DFT results

1. Y₂Co₃Al₉ in C2/c: DFT-r2SCAN E above hull 0.0 meV per atom, cohesive energy Ec 4.44 eV/atom, N(EF) 0.41 per eV per atom, γ_bare 13.6 mJ/(mol K²), calculated density 4.56 g/cm3
2. TiAl2 in Cmmm: PBEsol+DMFT linear specific heat coefficient γ 3.168 mJ/(mol K²)
3. TaRh₂Zn in I4/mmm: PBEsol+DMFT linear specific heat coefficient γ 2.860 mJ/(mol K²)
4. tetragonal CsN₃ in I4/mcm: DFT-r2SCAN isochoric molar heat capacity at 50 K 38.8 J/(mol K), isochoric molar heat capacity at 100 K 56.8 J/(mol K), isochoric molar heat capacity at 200 K 67.2 J/(mol K), isochoric molar heat capacity at 298 K 73.2 J/(mol K), isochoric molar heat capacity at 600 K 84.8 J/(mol K), isochoric molar heat capacity at 1000 K 92.0 J/(mol K)
5. Ti5Si4 in P41212: DFT-r2SCAN 50 K vibrational entropy 5.4 J/(mol K), 100 K vibrational entropy 35.1 J/(mol K), 200 K vibrational entropy 118.8 J/(mol K), 298 K vibrational entropy 189.9 J/(mol K), 600 K vibrational entropy 333.0 J/(mol K), 1000 K vibrational entropy 444.6 J/(mol K)
6. Mg₄PtAg in C2/m: DFT-r2SCAN E above hull 72 meV per atom, cohesive energy Ec 2.98 eV/atom, N(EF) 0.28 per eV per atom, γ_bare 4.02 mJ/(mol K²), calculated density 6.06 g/cm3, DFT+SOC formation energy -0.397 eV/atom
7. MnCoNi₄ in Pmmm: DFT-r2SCAN E above hull 87 meV per atom, cohesive energy Ec 4.48 eV/atom, N(EF) 0.85 per eV per atom, γ_bare 12.00 mJ/(mol K²), calculated density 8.73 g/cm3
8. VBO4 in P3121, element: V: PBEsol, harmonic, at constant volume harmonic lattice specific heat at 298 K computed with the PBEsol functional 91.8 J/(mol K)
9. YRuPO in P4/nmm: PBEsol+DMFT linear specific heat coefficient γ 3.944 mJ/(mol K²)
10. Ca₂ZnBiN in P4/mmm: DFT-r2SCAN 50 K vibrational entropy 22.0 J/(mol K), 100 K vibrational entropy 61.0 J/(mol K), 200 K vibrational entropy 124.0 J/(mol K), 298 K vibrational entropy 168.5 J/(mol K), 600 K vibrational entropy 251.5 J/(mol K), 1000 K vibrational entropy 314.5 J/(mol K)
11. HfTaTi2O8 in C2/m, on the lattice of HfTaNb2O8: PBEsol+DMFT linear specific heat coefficient γ 38.88 mJ/(mol K²)
12. CuAg₂Zn₈ in C2/m: DFT-r2SCAN E above hull 39 meV per atom, cohesive energy Ec 1.97 eV/atom, N(EF) 0.21 per eV per atom, γ_bare 5.5 mJ/(mol K²), calculated density 8.50 g/cm3
13. Y₃RhPt₂GaSn₂ in Amm2: DFT-r2SCAN E above hull 10 meV per atom, cohesive energy Ec 5.40 eV/atom, N(EF) 0.46 per eV per atom, γ_bare 9.72 mJ/(mol K²), calculated density 9.51 g/cm3, DFT+SOC formation energy -1.113 eV/atom
14. Nb2V4C3P3 in C2/c: DFT-r2SCAN E above hull 48 meV per atom, cohesive energy Ec 6.16 eV/atom, N(EF) 0.43 per eV per atom, γ_bare 12.2 mJ/(mol K²), calculated density 6.01 g/cm3
15. MgIrO₄ in P2₁/c: DFT-r2SCAN E above hull 53 meV per atom, cohesive energy Ec 4.82 eV/atom, N(EF) 0.10 per eV per atom, γ_bare 1.44 mJ/(mol K²), calculated density 7.18 g/cm3, DFT+SOC formation energy -1.472 eV/atom
16. Ca₅Au₃ in P6₃/mcm: DFT-r2SCAN E above hull 28 meV per atom, cohesive energy Ec 3.27 eV/atom, N(EF) 0.60 per eV per atom, γ_bare 11.36 mJ/(mol K²), calculated density 5.90 g/cm3, DFT+SOC formation energy -0.698 eV/atom